{"formula": "YVN₂", "sg": "R3̄m, no. 166", "xc": "PBEsol+DMFT", "electronic heat capacity coefficient [mJ/(mol K²)]": 9.496}
{"formula": "CaNi₂AgZn₂", "sg": "P3̄m1, no. 164", "case": "in the CaAu₂AgZn₂ lattice", "xc": "PBEsol+DMFT", "electronic heat capacity coefficient [mJ/(mol K²)]": 10.482}
{"formula": "SrPdAuSiGe", "sg": "C2", "xc": "PBEsol+DMFT", "electronic heat capacity coefficient [mJ/(mol K²)]": 4.965}
{"formula": "LiVTiSe4", "sg": "Cm", "xc": "PBEsol+DMFT", "electronic heat capacity coefficient [mJ/(mol K²)]": 39.172}
{"formula": "PdPt₃Ge₈", "sg": "Pm3̄m, no. 221", "xc": "PBEsol+DMFT", "electronic heat capacity coefficient [mJ/(mol K²)]": 7.60}
{"formula": "ScIrCoGe", "sg": "F-43m", "case": "at 5 GPa", "xc": "PBEsol+DMFT", "electronic heat capacity coefficient [mJ/(mol K²)]": 30.156}
{"formula": "TiWAl₁₀", "sg": "P312, no. 149", "case": "+0.5% (0001) biaxial strain", "xc": "PBEsol+DMFT", "electronic heat capacity coefficient [mJ/(mol K²)]": 16.76}
{"formula": "Ti₂Co₃Al", "sg": "P4/mmm, no. 123", "case": "-2.25% equibiaxial strain in (001), other strain components zero", "xc": "PBEsol+DMFT", "electronic heat capacity coefficient [mJ/(mol K²)]": 26.460}
{"formula": "Z-phase TaCrN", "sg": "P4/nmm, no. 129", "case": "+1% (100) biaxial strain", "xc": "PBEsol+DMFT", "electronic heat capacity coefficient [mJ/(mol K²)]": 2.718}
{"formula": "RuSi", "sg": "Pnma", "xc": "PBEsol+DMFT", "electronic heat capacity coefficient [mJ/(mol K²)]": 3.790}
{"formula": "Ru₅Sn₂Si", "sg": "I4/mmm, no. 139", "xc": "PBEsol+DMFT", "electronic heat capacity coefficient [mJ/(mol K²)]": 29.152}
{"formula": "Ta2Fe3Ga", "sg": "P63/mmc", "case": "(10-10) surface, 4.2 Å film", "xc": "PBEsol+DMFT", "electronic heat capacity coefficient [mJ/(mol K²)]": 91.14}
{"formula": "Sc2ZrPd", "sg": "P4/mmm", "xc": "PBEsol+DMFT", "electronic heat capacity coefficient [mJ/(mol K²)]": 12.416}
{"formula": "Cu2TiP2", "sg": "P-3m1", "case": "on the lattice of Cu2HfP2", "xc": "PBEsol+DMFT", "electronic heat capacity coefficient [mJ/(mol K²)]": 3.270}
{"formula": "FeSi-type manganese monosilicide (MnSi)", "case": "+2.25% equibiaxial strain in (001), other strain components zero", "xc": "PBEsol+DMFT", "electronic heat capacity coefficient [mJ/(mol K²)]": 15.530, "expt.": "unstrained MnSi (P213): Sommerfeld coefficient 36 mJ/(mol K²)"}
{"formula": "Hf₂V₂C₃N", "sg": "Pmmm, no. 47", "case": "in the Hf₂Ta₂C₃N lattice", "xc": "PBEsol+DMFT", "electronic heat capacity coefficient [mJ/(mol K²)]": 9.984}